Simulation summary

NaLiCu2Sn4Te4Se2 in P3m1 by hybrid DFT (HSE06) => heat of formation -0.47 eV/atom
ullmannite-type PdSbTe by DFT (r2SCAN) => heat of formation -0.37 eV/atom
Ba2SmMoO6 in P-1 by r2SCAN+U => heat of formation -3.03 eV/atom
Cd6HfO8 in Fm-3m by DFT (LDA) (remark: doubtful: it includes the strain energy of another functional's geometry) => heat of formation -1.68 eV/atom
Hf2SSeTe2 in Pm by r2SCAN+D3(BJ) => heat of formation -1.34 eV/atom
Tb4Mg3Co2 in P2/m by DFT (r2SCAN) => heat of formation -0.12 eV/atom
YSi2 in Cmcm by hybrid DFT (HSE06) (remark: doubtful: it includes the strain energy of another functional's geometry) => heat of formation -0.53 eV/atom
CaYSeS in R3m by TM (remark: doubtful: it includes the strain energy of another functional's geometry) => heat of formation -2.09 eV/atom
Lu2SnCl2 in P-3m1 by r2SCAN+rVV10 => heat of formation -1.63 eV/atom
C2H3AuClN in P21/m by DFT (LDA) => heat of formation -0.10 eV/atom
NaAgNi2V2O8 in P-1 by r2SCAN+U+rVV10 => heat of formation -1.79 eV/atom
Cr2N in P42/mnm by RPA@r2SCAN => heat of formation -0.33 eV/atom; vs experiment: Cr2N (P-31m): formation enthalpy -30.5 kcal/mol, or -0.441 eV/atom (298 K)
BaIrCuZn in R3m by DFT (r2SCAN) => heat of formation -0.23 eV/atom
Fe2CoNi3 in Cmmm by DFT (r2SCAN) => heat of formation -0.11 eV/atom
ZrAgSi in P-6m2 by DFT (r2SCAN) => heat of formation -0.34 eV/atom
SrMg2ZnGa in I4mm by PET-OMAD-S (machine-learned potential) => heat of formation -0.25 eV/atom
NiCu4 in P42/m by DFT (r2SCAN) (remark: doubtful: it includes the strain energy of another functional's geometry) => heat of formation 0.01 eV/atom
Sc5Mg2Rh2Ga in P4/mbm by DFT (r2SCAN) => heat of formation -0.55 eV/atom
BaPdInAl in R3m by PET-OMat-S (machine-learned potential) => heat of formation -0.50 eV/atom
Cd2SiO4 in C2/m by DFT (r2SCAN) => heat of formation -1.78 eV/atom
HfFeAl in Amm2 by DFT (r2SCAN) => heat of formation -0.39 eV/atom
Co47Ga16Sb in Fmm2 by DFT (r2SCAN) => heat of formation -0.07 eV/atom
Heusler LuPd2In in Fm-3m by DFT (r2SCAN) => heat of formation -0.89 eV/atom
K2LaCdF8 in Pmmm by DFT (r2SCAN) => heat of formation -3.09 eV/atom